First-principles data

Compound, Space group, Theory, Remark, Result
ZrCuAl2, R-3m, r2SCAN, -, magnetic moment per formula unit 0.00 μB
Cu2ZnSiTe2Se2, C2, r2SCAN, -, net moment 0.00 μB/formula unit
CsZnPdF5, Imma, r2SCAN+rVV10, -, total magnetic moment 0.00 μB/formula unit
Na2Mn2TiTe6, C2/m, r2SCAN+rVV10, -, total magnetic moment per formula unit 8.09 μB
Si2IBr, P3m1, r2SCAN+rVV10, -, magnetic moment 0.00 μB per formula unit
Fe2AuGa, Fm-3m, LDA, another spin order may be lower, total magnetization per formula unit 4.35 μ_B
AgCrTeO6, Cc, r2SCAN, -, net magnetic moment 0.00 μB/formula unit
6H-Ba3SrTa2O9, -, r2SCAN, -, magnetic moment 0.00 μB per formula unit
FeVO3, R32, r2SCAN+U, the magnetic order is undecided, magnetic moment 3.0 μB/formula unit
SrFe2Bi2, I4/mmm, PBEsol, another spin order may be lower, magnetic moment 4.95 μB/formula unit
CoFe, R-3m, PBEsol, doubtful, total magnetization per formula unit 4.10 μ_B
Rb2Pt3O4, R-3m, r2SCAN+rVV10, -, magnetic moment per formula unit 0.00 μB
MnCo5Ga6, Immm, r2SCAN, other calculations of this phase find no net moment, magnetic moment 6.71 μB/formula unit
BiSc6Se5, C2/m, r2SCAN, -, magnetic moment per formula unit 0.00 μB
LiTi2Ni3Sb3, I-4m2, PBE, -, net magnetic moment 0.00 μB/formula unit
Ag2TeS3, Cc, r2SCAN+rVV10, -, total magnetic moment 0.00 μB per formula unit